Simulation summary

Crystal	Symmetry	Method	Remark	Highest polar longitudinal optical phonon frequency [cm-1]
C10H10LiNO3	C2	r2SCAN and r2SCAN+rVV10	-	3192
CaMg5S6	C2/m, no. 12	r2SCAN	-	406
Al4As2O9	Pbam, no. 55	r2SCAN	-	1028
HInO2	Pmn21, no. 31	r2SCAN	-	2818
P2SnZn	P-4m2, no. 115	r2SCAN	-	352
CaSb2Sr2	P-3m1, no. 164	r2SCAN and r2SCAN+rVV10	-	177
PrBO3	Pnma	r2SCAN	-	1403
AgBiCr4O14	I4, no. 79	r2SCAN	has imaginary modes	1053
MgCdSe2	R3m	r2SCAN and r2SCAN+rVV10	-	322
BaCaCoN2	C2/m	r2SCAN and HSE06	-	734
Ba2Fe4Nd2O11	Cmmm, no. 65	r2SCAN+U and HSE06	-	736
O4PSb	P21/m, no. 11	r2SCAN and r2SCAN+rVV10	-	1195